Simulation summary

According to PBE, AcPt3B (P4mm) has a unit-cell volume (5 atoms) of 88.75 Å³ and a volume per atom of 17.75 Å³.

According to SevenNet-0 (machine-learned potential), Ca2AlGeAs (P21/m) has a conventional cell volume of 249.5 Å³ and a number of atoms in the cell of 10.

According to PET-MAD-S 1.6 (machine-learned potential), Pd3PtGe2Si2 (Pm) has a volume of the conventional unit cell (Z = 1) of 124.5 Å³.

According to r²SCAN, Ca2InSbO6 (P21/c) has a unit-cell volume (20 atoms) of 249.6 Å³.

According to r²SCAN, Au2Cu2InSb (I4mm) has a cell volume (Z = 2) of 217.9 Å³.

At the SevenNet-l3i5+D3(BJ) (machine-learned potential) level, Ag2GaAlS4 (Fmm2) shows a cell volume V of 674.7 Å³ and a number of formula units Z of 4.

At the r²SCAN+U level, LiMn2AsO6 (R3) shows a unit cell volume (hexagonal axes, 30 atoms) of 282.3 Å³.

According to PBEsol, TiNbRh6In4 (Cmmm) (remark: doubtful: it relaxed to a cell whose proportions differ from the given one's by over 8%) has a unit cell volume (Z = 2) of 382.9 Å³ and a volume per atom of 15.95 Å³.

At the MACE-MPA-0 (machine-learned potential) level, GeSi3O8 (Cmmm) shows a conventional cell volume of 203.7 Å³ and a number of formula units Z of 2.

According to rigid-ion Morse (force field), Sr3ZnO4 (Pm-3m) has a unit cell volume (Z = 1) of 125.2 Å³.

At the SevenNet-l3i5 (machine-learned potential) level, Co3AgCu4 (Pmm2) shows a unit cell volume of 98.44 Å³, a number of formula units Z of 1 and a volume per atom of 12.31 Å³.

According to r²SCAN, Er6InGa2 (Immm) has a conventional cell volume (Z = 4) of 947.5 Å³.

According to PBE, Sr2MnOsO6 (P4/mmm) has a conventional cell volume (10 atoms) of 122.3 Å³.

According to HISS, RhNiCu (P4mm) (remark: doubtful) has a volume of the unit cell (Z = 2) of 76.51 Å³.

At the PBE level, In5P2As2Sb (I-4m2) shows a cell volume V (20 atoms) of 596.3 Å³.

At the r²SCAN+rVV10 level, B2O3 (P41212) shows a conventional cell volume of 274.8 Å³ and a number of atoms in the cell of 20.